DFT results

1. Ta3V2CN4 [P3m1]: PET-OMat-S (machine-learned potential) lowest optical phonon frequency at Γ (imaginary shown as negative) 74.63 cm⁻¹
2. Sb3As2 [R-3m]: r2SCAN+rVV10 ε′(633 nm) -44, imaginary part of the dielectric function at 633 nm 11
3. LaY3Al4O12 (lanthanum yttrium aluminum oxide) [R32]: r2SCAN nearest-neighbour Al–O distance 1.89 Å, nearest-neighbour Y–O distance 2.26 Å, nearest-neighbour La–O distance 2.39 Å
4. MgZrN2 (magnesium zirconium nitride) [R-3m], Zr on the Mg site (ZrMg): DD-RSH-CAM double donor level (2+/+) above Ev 2.22 eV, double donor level (2+/+) below Ec 0.01 eV, donor level (+/0) above Ev 2.23 eV, donor level (+/0) below Ec 0.00 eV
5. Li3PaSn2Se6 [C2/m]: r2SCAN nearest-neighbour Pa–Se distance 2.78 Å, nearest-neighbour Li–Se distance 2.81 Å, nearest-neighbour Sn–Se distance 2.96 Å
6. Ti3Si (titanium silicide) [I-4]: r2SCAN formation enthalpy -0.51 eV/atom
7. Fd-3m NdMg2(100)/I-42d CdGeAs2(101): r2SCAN+rVV10 (remark: this method failed a lab check: work of separation) work of separation (WoS) 2.28 J m⁻²
8. Y3Pt4In7 [C2/m]: r2SCAN average Bader charge of Y 1.77 e, average Bader charge of Pt -1.66 e, average Bader charge of In 0.19 e
9. CsRb5O2 [Amm2]: r2SCAN+rVV10 Cs quadrupolar asymmetry parameter ηQ 0.37, O quadrupolar asymmetry parameter ηQ 0.10
10. Zr3FeO (zirconium iron oxide) [Pm-3m]: r2SCAN (remark: not the ground state) mean atomic volume 17.2 Å³ per atom
11. ordered CdSe0.5Te0.5 [P3m1]: TPSSh theoretical energy gap 0.97 eV
12. Sr2PuVO6 (strontium plutonium vanadium oxide) [P21/c]: r2SCAN+U theoretical energy gap 0.89 eV